DFT results

B1 N3 Sr3 (P4/mmm, #123), Sr-site Co, at (0, 0, 0), Wyckoff 1a
functional: r²SCAN with HSE06 band edges
number of unpaired electrons in the +3 charge state: 2
number of unpaired electrons in the 0 charge state: 3
number of unpaired electrons in the -1 charge state: 2

AlF3 (Cmcm), Cl on F's site, site 16h at 0.18 0.11 0.53
functional: r²SCAN with HSE06 band edges
0–0 transition energy for electron capture starting from charge state +1: 7.90 eV
lattice relaxation energy for electron capture by the +1 charge state: 2.94 eV
average vibrational quantum for electron capture by a centre of charge +1: 44 meV
lower-bound Huang-Rhys factor for capture of an electron by the defect with charge +1: 66.7
classical barrier height E_b for radiationless electron capture at defect charge +1: 2.09 eV
emission peak energy for radiative electron capture in charge state +1: 4.96 eV